At the SevenNet-0 (machine-learned potential) level, In2Pt2Ba (I4/mmm, tetragonal) shows a unit-cell volume of 250.2 Å³ and a number of atoms in the cell of 10.
According to GGA-PBEsol, AlIn2Zr3 (P4/mmm, tetragonal) has a unit-cell volume of 122.7 Å³ and a number of atoms in the cell of 6.
At the MS0 level, ZnHg2Mg3S6 (P3m1, trigonal) shows a unit-cell volume (12 atoms) of 279.3 Å³ and a volume per atom of 23.27 Å³.
According to r2SCAN meta-GGA, CoCaGeSi2 (I4mm, tetragonal) has a unit-cell volume of 162.7 Å³ and a number of atoms in the cell of 10.
According to GGA-PBEsol, Cd4ZnSTe4 (Cm) has a unit-cell volume (20 atoms) of 614.5 Å³.
According to DFT-LDA, delafossite CuLaO2 (R-3m, rhombohedral) has a unit-cell volume (hexagonal axes) of 210.1 Å³ and a number of formula units Z of 3.
At the PET-OMat-S (machine-learned potential) level, Ga3La4Si5 (Cm, monoclinic) shows a unit-cell volume of 536.5 Å³ and a number of atoms in the cell of 24.
According to r2SCAN meta-GGA, AlU2C2 (R-3m, rhombohedral) has a unit-cell volume (hexagonal axes, 30 atoms) of 432.3 Å³ and a volume per atom of 14.41 Å³.
At the HSE06+D3 level, 1T-TiTe2 shows a unit-cell volume of 73.47 Å³ and a number of formula units Z of 1.
According to PET-OMat-S (machine-learned potential), CdMgCs2As2 (P-4m2, tetragonal) has a unit-cell volume (6 atoms) of 197.1 Å³.
At the BEEF-vdW level, TiNiCuAl (Imm2) shows a unit-cell volume of 106.7 Å³, a number of atoms in the cell of 8 and a volume per atom of 13.33 Å³.
According to r2SCAN meta-GGA, AlInSe2 (P4/mmm, tetragonal) has a unit-cell volume of 91.76 Å³, a number of atoms in the cell of 4 and a volume per atom of 22.94 Å³.